First-principles data

At the DFT-r2SCAN level, TiTaN3 (titanium tantalum nitride) (space group No. 63) shows a conventional cell volume of 496.8 Å³, a number of atoms in the cell of 40 and a volume per atom of 12.42 Å³.